DFT results

Calculations on Ag3CuBr6 in P21/c with HSE yield a sizes of the largest moments within atomic spheres (Cu) of 0.56 μB.
Calculations on Ba2SrIn2As4 in C2/m with HSE yield a computed least direct gap of 0.80 eV and a computed band gap with spin-orbit coupling of 0.72 eV.
With DD-RSH-CAM, we obtain for O vacancy in Ca4Ta2O9 in P21/c (site 4e at 0.2 0.7 0.63) a transition level above valence band (+2/+1) of 4.82 eV, a transition level below conduction band (+2/+1) of 2.22 eV, a transition level above valence band (+1/0) of 5.48 eV, a transition level below conduction band (+1/0) of 1.57 eV, a transition level above valence band (0/-1) of 6.20 eV and a transition level below conduction band (0/-1) of 0.85 eV.
With r2SCAN+rVV10, we obtain for SrSmInBr6 in P-31c a mean Bader basin volume (Sr) of 19.6 Å³, a mean Bader basin volume (Sm) of 18.2 Å³, a mean Bader basin volume (In) of 32.1 Å³ and a mean Bader basin volume (Br) of 43.2 Å³.
Calculations on AgSbSe in Pnma with r2SCAN+rVV10 yield a computed band gap of 0.14 eV.
With r²SCAN, we obtain for Sr2PdPt3Sb4 in P-4m2 a unscreened plasma energy of free electrons of 4.06 eV, a least unscreened plasma energy over polarisations of 3.01 eV, a lowest plasmon of 13.65 eV, a plasmonic quality −ε1/ε2 at 633 nm of 0.48, a sunlight absorbed by an opaque piece of 42 % and a daylight through a 10 nm film of 46 %.
With r2SCAN+DMFT at 1200 K with a fixed double counting, we obtain for Fe2Si in P-3m1 (double counting: fixed, bands: r2scan, kelvin: 1200) a resistivity's change with a tenth of the assumed scattering rate of 14 %, a paramagnet's power factor at 1200 K by DMFT of 5.9 μW/(cm K²) and a paramagnet's electronic thermal conductivity at 1200 K by DMFT of 12.5 W/(m K).
With r2SCAN+rVV10, we obtain for C2H4CuN8O2 in P-1 a mean Bader basin volume (Cu) of 9.9 Å³, a mean Bader basin volume (C) of 6.6 Å³, a mean Bader basin volume (O) of 16.6 Å³, a mean Bader basin volume (N) of 12.1 Å³ and a mean Bader basin volume (H) of 1.7 Å³.
Calculations on LiY2AuO2Te2 in P-4m2 (+2.4% uniaxial strain along [100]) with GW (G0W0 from HSE06) yield a computed band gap of 1.65 eV.
With r²SCAN, we obtain for YMgPt2Al2 in P-3m1 a mean Bader basin volume (Y) of 15.4 Å³, a mean Bader basin volume (Mg) of 5.4 Å³, a mean Bader basin volume (Pt) of 35.4 Å³ and a mean Bader basin volume (Al) of 9.0 Å³.
Calculations on AcAsO in Cmcm with r²SCAN yield a volume of 22.2 Å³/atom.
Calculations on MgTiIrPt in I-4m2 with r²SCAN yield a permittivity at 633 nm (ε1) of 4.7 and a permittivity at 633 nm (ε2) of 27.